Simulation summary

| Formula | Space group | System | Theory | Remark | Result | observed |
|---|---|---|---|---|---|---|
| BaGaF5 | P212121 | - | r2SCAN with HSE06 band edges | only lower bounds | p-type pinning level above the valence band edge 0.68 eV | - |
| cadmium(II) sulfide (CdS) | R3m | - | DFT-PBEsol | - | lowest zone-center optical phonon frequency (negative if imaginary) 29.65 cm-1 | - |
| Tm5Ni2In4 | Pbam | - | DFT-r2SCAN | - | ρλ product along the least favorable axis 48.1 ×10⁻¹⁶ Ω m² | - |
| FeCo3S4 | I-42m | - | PBEsol+DMFT | - | max. long-lived d moment (PM state) 0.561 μ_B; largest instantaneous d-shell magnetic moment 2.007 μ_B; QP mass enhancement 1.522 | - |
| Y4SnTe4 | C2/m | electrons | HSE06+SOC | - | (PF/τ)_max (300 K) 4.9 ×10¹⁰ W/(m K² s); (PF/τ)_max (600 K) 17 ×10¹⁰ W/(m K² s); (PF/τ)_max (900 K) 32 ×10¹⁰ W/(m K² s) | - |
| Nb2CrMn | Fm-3m | (110) surface, 4.3 Å film | DFT (LDA) | - | density of electronic states g(E) within roughly 0.2 eV on either side of the Fermi level 1.356 states/eV per atom; spin polarization around the Fermi energy -12.20 %; maximum local spin moment 1.568 μ_B | - |
| Sr5Ge2N6 | C2/c | - | DFT-r2SCAN | without LO-TO splitting | highest Γ-point phonon frequency 720 cm-1 | - |
| Ru2Ir3Co2 | C2/m | - | r2SCAN+rVV10 | - | volume 13.1 A^3/atom | - |
| CoO2Pt delafossite | - | Te_{Pt} defect, 1 in 7 | DFT-r2SCAN | - | length of lattice vector a 2.843 Å; c 18.03 Å; average distance from the dopant site to its 2 nearest neighbors 2.108 Å; volume change per atom 2.454 % | - |
| ordered Ba0.25Sr0.75O | Cmmm | Pb_{Ba} defect, 1 in 4 | BEEF-vdW | - | substitutional energy 2.83 eV | - |
| strontium silver aluminum fluoride (SrAgAlF6) | P-31c | - | DFT-r2SCAN | has imaginary modes; without LO-TO splitting | highest Γ-point phonon frequency 625 cm-1 | - |
| C9H18ClN | P21 | - | r2SCAN+rVV10 shifted to the HSE06 gap | - | direct absorption onset at α = 1 μm⁻¹ 6.75 eV; theoretical absorption onset relative to the band gap 0.04 eV; direct absorption onset at α = 10 μm⁻¹ 7.04 eV; α_dir(589 nm) 0.00 per μm; ideal solar cell efficiency for a 0.5 μm thick absorber with direct absorption only 0.0 % | - |
| cubic LaMg(110)/hexagonal YCuO2(11-20) interface | - | - | r2SCAN+rVV10 | this method failed a lab check: work of separation | work of separation W_sep 1.57 J m⁻² | - |
| C3Si4Sn3 | Cm | - | DFT-HSE06 | - | density of electronic states g(E) within roughly 0.4 eV on either side of the Fermi level 0.137 states/eV per atom | - |
| monoclinic Bi2O3(010)/monoclinic Nb2O5(100) interface, coincidence cell 2 | - | - | r2SCAN+rVV10 | - | work of separation W_sep 0.835 J m⁻²; shortest distance across the interface 1.89 Å; dipole potential step across the interface -2.17 eV | - |
| niobium tetratelluride (NbTe4) | P4/mcc | - | r2SCAN+rVV10 | - | theoretical band gap 0.00 eV | band gap = 0 eV (metallic, no gap) |
| gadolinium yttrium oxide (GdY15O24) | C2 | - | r2SCAN and HSE06 | signs depend on the cell's orientation | piezoelectric polarisation per unit strain, e14 0.00 C m⁻²; piezoelectric polarisation per unit strain, e16 0.01 C m⁻²; piezoelectric polarisation per unit strain, e21 0.02 C m⁻²; piezoelectric polarisation per unit strain, e22 0.02 C m⁻²; piezoelectric polarisation per unit strain, e23 0.01 C m⁻²; piezoelectric polarisation per unit strain, e25 0.00 C m⁻² | - |
| hafnium aluminum silicide (HfAl3Si) | Cmcm | - | DFT-r2SCAN | - | calculated density 5.44 g cm⁻³; ΔE vs. competing phases 59 meV per atom; cohesive energy per atom 4.65 eV/atom; electronic density of states at the Fermi level N(EF) 0.27 per eV per atom | - |
| C6H7ClO3 | Pnma | - | r2SCAN+rVV10 | - | electron effective mass along c 4.9 m_e; electron effective mass along b 13 m_e; electron effective mass along a 20 m_e | - |
| NaInNpCl6 | P-31c | - | r2SCAN+rVV10 | - | basal-plane hole effective mass 1.6 m_e; m*h,∥c 1.0 m_e | - |
| rubidium copper cobalt selenide (RbCuCoSe3) | P21/m | - | DFT-r2SCAN | - | volume-normalised absorption cross-section of a small spherical particle in water over 400–700 nm 19 μm²/μm³; volume-normalised absorption cross-section of a small spherical particle in water over 700–1350 nm 4.7 μm²/μm³ | - |
| intermetallic Y4ScAg | P4/mmm | - | DFT-r2SCAN | - | Y 4d projected DOS at the Fermi level (states/eV per Y atom) 0.92; Sc 3d projected DOS at the Fermi level (states/eV per Sc atom) 0.98; Ag 4d projected DOS at the Fermi level (states/eV per Ag atom) 0.049 | - |
| strontium europium americium oxide (Sr2EuAmO6) | P21/c | - | DFT-r2SCAN | - | E_hull 0.0 meV per atom; cohesive energy per atom 5.52 eV/atom; calculated density 7.17 g cm⁻³; formation energy per atom including spin-orbit coupling -3.071 eV/atom | - |
| intermetallic NiRu4Ga5 | P4/mmm | - | DFT-r2SCAN | - | gallium 4p occupation number per atom 2.1; EF-referenced center of mass of the occupied Ga 4p partial DOS -4.17 eV | - |
| Y2RuIr3Si4 | P-4m2 | - | DFT-r2SCAN | - | ρλ product along the least favorable axis 52.3 ×10⁻¹⁶ Ω m² | - |
| TlCoRhO4 | Pnma | - | DFT-r2SCAN | - | elastic shear modulus 31 GPa; E 79 GPa | - |
| FH4NO4SSn | P21/c | - | r2SCAN+rVV10 | - | ΔEf -1.26 eV/atom | - |
| intermetallic TaW2 | P-3m1 | - | DFT-r2SCAN | - | electric field gradient Vzz at Ta 4.37 ×10²¹ V/m²; EFG asymmetry parameter η at the Ta site 0.00; magnitude of CQ(Ta) 335 MHz; highest Ta NQR frequency 71.7 MHz; electric field gradient Vzz at W -0.92 ×10²¹ V/m²; EFG asymmetry parameter η at the W site 0.00 | - |
| boron monoselenide (BSe) | - | atomically thin sheet, two layers, turned 180°, Se over a hollow | HSE06+D3 | - | theoretical band gap 3.30 eV | - |
| yttrium indium nitride (Y3InN2) | P63/mmc | - | DFT-r2SCAN | - | elastic shear modulus 70 GPa; E 173 GPa | - |
| intermetallic ScMnAu4 | P4/mmm | - | DFT-r2SCAN | - | avg. Bader vol. (Sc) 10.1 Å³; avg. Bader vol. (Mn) 11.3 Å³; avg. Bader vol. (Au) 21.1 Å³ | - |
| aluminum bismuth antimonide (Al2BiSb) | I-42d | O_{Sb} defect, in the growth that favours it most | r2SCAN+rVV10 with HSE06 band edges | - | defect formation energy at mid-gap 3.13 eV | - |